Computed values

1. AlSiP (P3m1, #156), nitrogen substitutional on phosphorus (N<sub>P</sub>), 1b site (1/3, 2/3, 0.09), under the growth conditions most favorable for the defect: r2SCAN with HSE06 band edges formation energy (E<sub>F</sub> = E<sub>g</sub>/2) 1.78 eV
2. Bi2Te2Se on WSe2: r2SCAN+rVV10 interfacial binding energy (E<sub>b</sub>) 15.28 meV/Å², interlayer distance 3.616 angstrom
3. alpha-quartz SiO<sub>2</sub>, hydrogen-magnesium pair (H<sub>i</sub>–Mg<sub>Si</sub>): r2SCAN meta-GGA E<sub>bind</sub> (positive if bound) for Mg<sub>Si</sub><sup>-1</sup> + H<sub>i</sub><sup>+1</sup> -> (Mg<sub>Si</sub>–H<sub>i</sub>)<sup>0</sup> 2.38 eV, E<sub>bind</sub> (positive if bound) for Mg<sub>Si</sub><sup>-2</sup> + H<sub>i</sub><sup>+1</sup> -> (Mg<sub>Si</sub>–H<sub>i</sub>)<sup>-1</sup> 3.45 eV
4. Cd3Zn3S2Se4 (P3m1), +1.6% uniaxial strain along [1-100], other dimensions held: r2SCAN meta-GGA lowest optical-branch frequency at the BZ center (negative for an imaginary mode) 24.93 1/cm
5. CsAg<sub>2</sub>Br<sub>2</sub>Cl (Cmcm, #63): r2SCAN+rVV10 volume per atom 31.3 Å³/atom
6. MgMoO<sub>4</sub> (C2/c, #15): r2SCAN+rVV10 Mo 4d PDOS per atom integrated over occupied states 3.3, occupied Mo 4d band center relative to the valence band maximum -3.96 eV, O 2p PDOS per atom integrated over occupied states 4.9, occupied O 2p band center relative to the valence band maximum -2.20 eV
7. CuSnSbSe<sub>3</sub> (P2<sub>1</sub>/m, #11): r2SCAN+rVV10 calculated rate of change of the minimum vertical gap with the natural logarithm of volume 2.22 eV, B 28.6 GPa
8. CuHg2AlTe4 (Pmn21), interstitial H: r2SCAN+rVV10 with HSE06 band edges (+1/−1) transition level above the valence band 0.50 eV, (+1/−1) transition level below the conduction band 0.51 eV